DFT results

Q: What does r²SCAN give for LaNb2Ir2 (I4/mmm)?
A: The 400–700 nm absorption cross section per volume of a sphere in water in the small-particle limit is 13 μm²/μm³ and the 700–1350 nm absorption cross section per volume of a sphere in water in the small-particle limit is 5.5 μm²/μm³.

Task: estimate the r²SCAN result for Sm3GaC (Pm-3m).
Answer: 400–700 nm absorption cross section per volume of a sphere in water in the small-particle limit 14 μm²/μm³ and 700–1350 nm absorption cross section per volume of a sphere in water in the small-particle limit 4.8 μm²/μm³

Task: estimate the r²SCAN result for Fe3Co5 (Cmmm).
Answer: 400–700 nm absorption cross section per volume of a sphere in water in the small-particle limit 14 μm²/μm³ and 700–1350 nm absorption cross section per volume of a sphere in water in the small-particle limit 6.4 μm²/μm³

Q: What does r²SCAN+rVV10 give for Sn4SbTe2S (P2/m)?
A: The 400–700 nm absorption cross section per volume of a sphere in water in the small-particle limit is 8.8 μm²/μm³ and the 700–1350 nm absorption cross section per volume of a sphere in water in the small-particle limit is 2.3 μm²/μm³.

Q: What does r²SCAN give for Ni8Ir (I4/mmm)?
A: The 400–700 nm absorption cross section per volume of a sphere in water in the small-particle limit is 12 μm²/μm³ and the 700–1350 nm absorption cross section per volume of a sphere in water in the small-particle limit is 3.1 μm²/μm³.

Task: estimate the r²SCAN result for TlSr(CO3)2 (C2/c).
Answer: 400–700 nm absorption cross section per volume of a sphere in water in the small-particle limit 5.3 μm²/μm³ and 700–1350 nm absorption cross section per volume of a sphere in water in the small-particle limit 9.7 μm²/μm³

Q: What does r²SCAN give for ZrIrPtIn (I-4m2)?
A: The 400–700 nm absorption cross section per volume of a sphere in water in the small-particle limit is 10 μm²/μm³ and the 700–1350 nm absorption cross section per volume of a sphere in water in the small-particle limit is 3.3 μm²/μm³.

Q: What does r²SCAN give for Mg2Pd2Au (C2/m)?
A: The 400–700 nm absorption cross section per volume of a sphere in water in the small-particle limit is 28 μm²/μm³ and the 700–1350 nm absorption cross section per volume of a sphere in water in the small-particle limit is 3.8 μm²/μm³.

Task: estimate the r²SCAN result for Mg3Pd (Pnma).
Answer: 400–700 nm absorption cross section per volume of a sphere in water in the small-particle limit 18 μm²/μm³ and 700–1350 nm absorption cross section per volume of a sphere in water in the small-particle limit 2.1 μm²/μm³

Q: What does r²SCAN give for MgHfAuZn (F-43m)?
A: The 400–700 nm absorption cross section per volume of a sphere in water in the small-particle limit is 19 μm²/μm³ and the 700–1350 nm absorption cross section per volume of a sphere in water in the small-particle limit is 5.4 μm²/μm³.

Q: What does r²SCAN give for Ti2Ru3Ga (P4/mmm)?
A: The 400–700 nm absorption cross section per volume of a sphere in water in the small-particle limit is 6.4 μm²/μm³ and the 700–1350 nm absorption cross section per volume of a sphere in water in the small-particle limit is 3.5 μm²/μm³.

Q: What does r²SCAN give for Y3Rh2Zn9 (Immm)?
A: The 400–700 nm absorption cross section per volume of a sphere in water in the small-particle limit is 23 μm²/μm³ and the 700–1350 nm absorption cross section per volume of a sphere in water in the small-particle limit is 4.0 μm²/μm³.